Simulation summary

Calculations on As2 Be1 in C2/c, no. 15 (at 4 GPa) with HSE06 yield a maximum first-shell bond length around beryllium of 2.225 angstrom and a volumetric change of -4.513 %.